DFT results

Calculations on EuTe2 (I4/mcm) with DFT (PBE) yield a density of 6.86 g cm⁻³, an E_coh of 3.39 eV per atom and a D(E_F) of 0.28 per eV per atom. Calculations on ClHI₂K₂O₆ (Pca2₁, orthorhombic) with r2SCAN meta-GGA yield a magnetization M of 0.0 Bohr magnetons per atom. Calculations on LiPd₇ (Fm3̄m, cubic) with r2SCAN meta-GGA yield a max. atomic moment of 0.37 μ_B, a magnetic polarization J of 0.24 T, a spin polarization ratio at the Fermi energy (absolute value) of 41 % and an E(lowest non-FM order) − E(FM) of 6 meV per magnetic atom. With PET-OMAD-S (machine-learned potential), we obtain for RbS₂Sc (R3̄m, rhombohedral) a Voigt–Reuss–Hill shear modulus of 31.89 GPa, a Young's modulus E in the Hill approximation of 79.23 GPa, a single-crystal elastic constant C11 of 93.27 GPa, a single-crystal elastic constant C12 of 26.32 GPa, a single-crystal elastic constant C13 of 29.90 GPa and a single-crystal elastic constant C33 of 103.4 GPa. With HSE06 hybrid DFT, we obtain for CdCsScTe₃ (Cmcm, orthorhombic) a calculated E_gap of 1.8 eV. Calculations on a sheet of SrBiS2F (P4/nmm) (1 layer) with SevenNet-l3i5+D3(BJ) (machine-learned potential) yield an energy of cleavage of 0.7 J/m². With DFT (PBE), we obtain for BaF₄Pt (I4/mcm, tetragonal) a calculated E_gap of 2.0 eV. Calculations on Cs₄P₄SiSn (P4̄2m, tetragonal) with r²SCAN+rVV10 yield an E_form of -0.5 eV per atom. With PBEsol on HSE06 bands + SOC, we obtain for MgO₂Zn (P4̄m2, tetragonal) ((100) in-plane biaxial strain of -1%) a directionally averaged electron mobility at 300 K of 183.4 cm²/(V s), a μ_n (∥ strain plane, avg., 300 K) of 178.6 cm²/(V s) and a μ_e,⊥(300 K) along the strain-plane normal of 193.1 cm²/(V s). With HSE06 hybrid DFT, we obtain for tetragonal bismuth oxide bromide (P4/nmm, tetragonal) (remark: without LO-TO splitting) a maximum zone-center phonon frequency (no LO-TO splitting) of 499 1/cm. Calculations on ClHe₄NaO₄ (P4̄2m, tetragonal) with PBE0 yield a magnetization M of 0.0 Bohr magnetons per atom. Calculations on LiTc (P6̄m2, hexagonal) with r2SCAN meta-GGA yield a density of 6.19 g cm⁻³, a decomposition energy (negative if stable) of 287 meV per atom, an E_coh of 3.63 eV per atom and a D(E_F) of 0.68 per eV per atom. With r2SCAN meta-GGA, we obtain for plattnerite (lead dioxide) (at 6 GPa) a volume change of -3.910 %. Calculations on BaMgSn (P4/nmm, tetragonal) with DFT (PBEsol) yield a ρ(300 K) of 65 μΩ-cm. Calculations on CoRh₂Se₄ (Fd3̄m, cubic) with r²SCAN linear response, Monte Carlo yield a Néel temperature from linear-response theory of 289 K. Calculations on HfNbTe (P4/nmm, tetragonal) (ISPIN = 1) with vdW-DF3-opt2 yield a density of 9.71 g cm⁻³ and a D(E_F) of 0.783 per eV per atom.